Computed values

According to PBEsol, C15 CaNi2 (space group Fd-3m) has a total magnetic moment of 0.00 μB per formula unit.
According to r2SCAN, DyFe4Al8 (space group I4/mmm) (remark: 4f moments left out) has a magnetic moment of 7.02 μB/formula unit.
At the r2SCAN level, Lu3B2N4 (space group Immm) shows a net magnetic moment of 0.00 μB per formula unit.
According to r2SCAN, PdSi23O48 (space group C2) has a total spin moment per formula unit of 0.00 μB.